[DFT (r2SCAN)] CaIrSiN (P4/nmm, No. 129): real part of the relative permittivity at 633 nm = 3.4, ε″(633 nm) = 9.4
[DFT (r2SCAN)] TaRu3Al2 (P4/mmm, No. 123): real part of the relative permittivity at 633 nm = 16, ε″(633 nm) = 18